Simulation summary

1. monoclinic Cu₂MoO₅ (C2/m, no. 12): r2SCAN+rVV10 unit cell volume (Z = 4) 415.4 Å³
2. tetragonal SrCuSbF (P4/nmm, no. 129): r2SCAN+rVV10 unit cell volume 162.6 Å³, number of atoms in the cell 8, volume per atom 20.32 Å³
3. orthorhombic Si₂CN₄ (Aea2, no. 41): PET-MAD-S 1.6 (machine-learned potential) unit cell volume 369.3 Å³, number of formula units Z 4, volume per atom 13.19 Å³
4. Mg3Nb6O11 (P-3m1): DFT (r2SCAN) unit cell volume (Z = 1) 236.6 Å³
5. monoclinic CoFeTiO₅ (Cm, no. 8): PET-OMat-S (machine-learned potential) unit cell volume (32 atoms) 354.8 Å³
6. tetragonal CsRbSr₂Bi₂ (P4mm, no. 99): LC-ωPBE unit cell volume 287.8 Å³, number of formula units Z 1, volume per atom 47.97 Å³
7. tetragonal K₂LaS₄Br (I-42d, no. 122): DFT (r2SCAN) unit cell volume 959.0 Å³, number of atoms in the cell 32
8. Ru12AlSi3 (P4/mmm): MACE-MPA-0 (machine-learned potential) unit cell volume 219.2 Å³, number of formula units Z 1, volume per atom 13.70 Å³
9. orthorhombic LaHfGa₂ (Cmmm, no. 65): vdW-DF2 unit cell volume (Z = 2) 192.5 Å³
10. tetragonal FeCo₇ (P4/mmm, no. 123): EAM (force field) unit cell volume (8 atoms) 89.67 Å³
11. Au4MnCu (P2/m): DFT (r2SCAN) unit cell volume 97.34 Å³, number of atoms in the cell 6, volume per atom 16.22 Å³
12. cubic CTe₂ (Pa-3, no. 205): PBEsol+D3(BJ) unit cell volume (12 atoms) 342.9 Å³, volume per atom 28.57 Å³
13. 4H-ZnSe (P6₃mc, no. 186): DFT-PBEsol unit cell volume (Z = 4) 179.3 Å³
14. triclinic MnP₃O₉ (P-1, no. 2): r2SCAN+U unit cell volume 325.8 Å³, number of formula units Z 2
15. Cu2InAl3 (Fmm2): DFT-PBEsol unit cell volume 376.9 Å³, number of atoms in the cell 24
16. rhombohedral Ta₂PtAg₃ (R-3m, no. 166): PET-MAD-S 1.6 (machine-learned potential) unit cell volume (hexagonal axes, Z = 3) 308.2 Å³
17. Rb2NaNpSe4 (P2/m): r2SCAN+rVV10 unit cell volume 245.0 Å³, number of atoms in the cell 8
18. monoclinic Zr₃Ti₆CN₂ (C2/m, no. 12): DFT (LDA) unit cell volume 349.6 Å³, number of formula units Z 2
19. orthorhombic FeMnPtAu₅ (Pmm2, no. 25): hybrid DFT (HSE06) unit cell volume (8 atoms) 134.0 Å³
20. Ti2Fe2AlC3 (P63/mmc): DFT (r2SCAN) unit cell volume (16 atoms) 167.2 Å³, volume per atom 10.45 Å³
21. orthorhombic LaAuIn₂ (Cmcm, no. 63): DFT (r2SCAN) unit cell volume (Z = 4) 395.0 Å³
22. tetragonal CoNi₂Sn (P4/mmm, no. 123): DFT-PBEsol unit cell volume (4 atoms) 49.64 Å³
23. orthorhombic Ir₂Ru (Immm, no. 71): DFT (r2SCAN) unit cell volume 83.77 Å³, number of formula units Z 2
24. hexagonal Li₂Te (P6₃/mmc, no. 194): r2SCAN+D4 unit cell volume (6 atoms) 137.3 Å³